First-principles data

Task: estimate the M08-HX result for gallium sesquioxide (Ia-3).
Answer: computed lowest direct bandgap 8.036 eV
In experiments on Ga2O3 (β, monoclinic, C2/m), the smallest direct gap is 4.76 eV.

Task: estimate the HSE06 with spin–orbit coupling result for electrons in SrSc2O4 (Pnma).
Answer: (PF/τ)_max (300 K) 4.4 ×10¹⁰ W/(m K² s), (PF/τ)_max (600 K) 12 ×10¹⁰ W/(m K² s) and (PF/τ)_max (900 K) 21 ×10¹⁰ W/(m K² s)

Task: estimate the r2SCAN+rVV10 result for Rb3Sm2TmTe6 (C2/m).
Answer: energy separation ΔE to the next valence band 0.00 eV

Q: What does rSCAN give for VFeIr2 (Pmmm) (remark: doubtful: it includes the strain energy of another functional's geometry)?
A: The formation energy from the elements is -0.4 eV per atom.

Q: What does DFT (r2SCAN) give for wurtzite magnesium monosulfide(21-30)?
A: The surface energy per unit area is 0.7 J/m2.

Task: estimate the DFT (r2SCAN) result for Nb3RuB7 (Cmcm).
Answer: Re(ε) at 633 nm -9.1 and dielectric loss factor ε″ at 633 nm wavelength 28

Task: estimate the DFT (r2SCAN) result for CaSeO3 (Pnma).
Answer: effective hole mass parallel to a 1.1 m_0, hole effective mass along the c axis 1.9 m_0 and b-axis hole effective mass 6.1 m_0

Task: estimate the DFT (r2SCAN) result for Sc2RhGe2 (P4/mbm).
Answer: DOS at the Fermi level 0.52 per eV per atom

Q: What does DFT (LDA) give for Ca4NPTe (Cmcm)?
A: The formation energy from the elements is -1.4 eV per atom.

Task: estimate the r2SCAN+rVV10 result for tetragonal bismuth(III) oxychloride (P4/nmm) (at 300 K).
Answer: lattice contribution to the thermal conductivity along a within one grain of size 100 nm 4.3 W m⁻¹ K⁻¹, b-axis lattice thermal conductivity of a single 100 nm grain 4.3 W m⁻¹ K⁻¹ and κ_L ∥ c (within one 100 nm grain) 0.91 W m⁻¹ K⁻¹

Task: estimate the r2SCAN+rVV10 with HSE06 band edges result for the Se vacancy (V_Se) in RbAgSe4 (P2_12_12_1) (site 4a at 0.13 0.68 0.62) (remark: further charges may be stable).
Answer: ε(0/-) − E_v 1.48 eV, E_c − ε(0/-) 0.47 eV, ε(-/2-) − E_v 1.67 eV and E_c − ε(-/2-) 0.28 eV

Q: What does hybrid DFT (HSE06) give for PtSnTe (Pca2_1)?
A: The computed E_g (direct) is 0.38 eV, the computed band gap with SOC is 0.17 eV and the computed E_g^dir (with SOC) is 0.30 eV.

Q: What does DFT (r2SCAN) give for TiWN2 (Pc)?
A: The calculated density is 11.03 g/cm3 and the E_coh is 6.75 eV per atom.

Q: What does AMSET without the carriers' screening of phonons (r2SCAN's bands fitted to HSE06's, with spin-orbit coupling) give for Si2BP (I-42d)?
A: The relative contribution of polar optical phonons to hole scattering in the pure crystal at 900 K is 76 %, the p-type power factor anisotropy at 900 K (AMSET, best-axis peak over worst-axis value at the same doping) is 1.0, the peak thermoelectric power factor (PF) for holes along the most favorable axis calculated with AMSET at 900 K is 94.9 μW/(cm K²), the electrical conductivity σ computed with AMSET for 10¹⁹ cm⁻³ hole doping at 900 K is 106 S/cm and the AMSET carrier mobility at a p-type doping level of 10¹⁹ cm⁻³ and T = 900 K is 66 cm²/Vs.

Task: estimate the r2SCAN+rVV10 result for ZrN (100) deposited on Ta (100).
Answer: work per unit area to separate the interface into two free surfaces 4.92 J/m2, shortest nearest-neighbour distance across the interface 2.13 angstrom and ΔΦ (ZrN relative to Ta) -1.78 eV

Task: estimate the DFT (r2SCAN) result for Fe6Zn2B (Fm-3m).
Answer: m(Fe) 2.48 μB, m(Zn) -0.11 μB and m(B) -0.26 μB

Task: estimate the DFT (r2SCAN) result for Ba2Pd2Au (C2/m).
Answer: average Bader charge of Ba 1.26 e, average Bader charge of Pd -0.85 e and average Bader charge of Au -0.82 e

Task: estimate the r2SCAN+U result for Sr3Cr2O6 (I4/mmm) (at 300 K).
Answer: wavenumber below which modes carry 50% of the heat in a polycrystal with 100 nm grains 102 cm-1 and wavenumber below which modes carry 90% of the heat in a polycrystal with 100 nm grains 374 cm-1

Q: What does DFT (r2SCAN) give for PtAu (Cmmm)?
A: The CIELAB lightness is 85, the CIE 1976 a* coordinate is 0.00, the b* value is 7 and the metric chroma C*_ab is 7.

Task: estimate the r2SCAN+rVV10 result for Cu(O2)F2 (C2/m).
Answer: computed dE_g^dir/d ln V 1.80 eV, relative change in magnetic moment per unit volumetric strain, (dM/M)/(dV/V) 0.09 and bulk modulus 14.8 GPa

Task: estimate the r2SCAN+rVV10 result for In4(P2S6)3 (P2_1/c).
Answer: computed energy gap 1.9 eV

Q: What does r2SCAN+rVV10 give for C4H6CuN3 (I-42d)?
A: The conduction-band effective mass is 2.80 m_0.

Task: estimate the DFT (r2SCAN) result for alpha-zirconium diantimonide.
Answer: ε_2^inter(0.5 eV) 42, ε_2^inter(0.75 eV) 39, ε_2^inter(1 eV) 37, ε_2^inter(1.25 eV) 33, ε_2^inter(1.5 eV) 25 and ε_2^inter(2 eV) 23

Q: What does r2SCAN+rVV10 give for Pt2Si (112) deposited on BaMgF4 (010)?
A: The shortest nearest-neighbour distance across the interface is 1.96 angstrom and the interface dipole Δ is 1.35 eV.